Formula; Symmetry; Functional; Result
Li3AgTh2Te6; C2/m, #12; r²SCAN+rVV10; "formation energy relative to the convex hull 42 meV per atom; atomization energy per atom 4.11 eV/atom; density ρ 6.46 g cm⁻³; formation energy per atom including spin-orbit coupling -1.123 eV/atom"
KBCF6; P2_1/c, #14; r²SCAN; "formation energy relative to the convex hull 219 meV per atom; atomization energy per atom 4.72 eV/atom; density ρ 2.45 g cm⁻³"
C12H16MoO6S4; P-1, #2; r²SCAN+rVV10; "formation energy relative to the convex hull 285 meV per atom; atomization energy per atom 4.56 eV/atom; density ρ 2.01 g cm⁻³"
CsAgAsSe3; C2/m, #12; r²SCAN+rVV10; "formation energy relative to the convex hull 47 meV per atom; atomization energy per atom 3.02 eV/atom; density ρ 5.05 g cm⁻³"
TlInGeSe3; P21/m; r²SCAN+rVV10; "formation energy relative to the convex hull 30 meV per atom; atomization energy per atom 3.36 eV/atom; density ρ 6.40 g cm⁻³; formation energy per atom including spin-orbit coupling -0.471 eV/atom"
MgScMoO4; Imma, #74; r²SCAN+U; "formation energy relative to the convex hull 13 meV per atom; density ρ 4.54 g cm⁻³"
Li3Ga(BO3)2; P-1, #2; r²SCAN; "formation energy relative to the convex hull 14 meV per atom; atomization energy per atom 5.52 eV/atom; density ρ 2.97 g cm⁻³"
BaPuCl6; R-3, #148; r²SCAN+U; "formation energy relative to the convex hull 24 meV per atom; density ρ 3.71 g cm⁻³"